First-principles data

The (10-1) face of SrCaCrNbO₆ (#7) was studied in GGA-PBEsol, where its surface energy equals 1.4 J/m².

Rb2GaSb2 (Pnma) was studied in HSE, where its calculated direct band gap equals 1.47 eV, its calculated band gap including spin-orbit coupling equals 1.45 eV and its calculated direct gap E_g,dir with spin-orbit coupling included equals 1.47 eV.

Within r²SCAN, Nb₃AsTe₃ (#176) is found to have a ρ(300 K) of 140 uOhm cm.

MgCuP (#129) was studied in PET-MAD-S 1.6 (machine-learned potential), where its formation energy equals -0.5 eV/atom.

La₃ScO₆ (#148) was studied in an optimally tuned hybrid with spin-orbit coupling, where its calculated E_g equals 6.3 eV.

Within r²SCAN, TmZnSn₂ (#129) is found to have a L* of 80, a redness (a*) of -1, a b* coordinate in CIELAB colour space of -3 and a metric chroma C*_ab of 3.

A substitutional Pr impurity at the Sr site in Sr₂Zr₃O₈ (#12) was studied in r2SCAN with HSE06 band edges (remark: further charges may be stable), where its PL FWHM (300 K, hole capture, initial charge 0) equals 0.63 eV.

scheelite-type YbPO₄ was studied in r²SCAN, where its NN P–O separation equals 1.55 Å and its NN Yb–O separation equals 2.32 Å.